Calculated properties

r2SCAN gives Ga4NP2As (space group Amm2) a DOS within ~0.2 eV of E<sub>F</sub> of 0.060 states/eV per atom.
PBEsol gives Zr<sub>2</sub>B<sub>3</sub> (space group Cmcm) a DOS within ~0.2 eV of E<sub>F</sub> of 0.389 states/eV per atom.
TPSS gives MgLaNi2Ga2 (space group P-3m1) a DOS within ~0.2 eV of E<sub>F</sub> of 0.625 states/eV per atom.
r2SCAN gives Ti2Ni3 (space group C2/m) (on the lattice of Ti2Pt3) a DOS within ~0.2 eV of E<sub>F</sub> of 1.057 states/eV per atom.